DFT results

tetragonal RbNaCd2P2 in P4mm by PET-MAD-S 1.6 (machine-learned potential) => incompressibility 26 GPa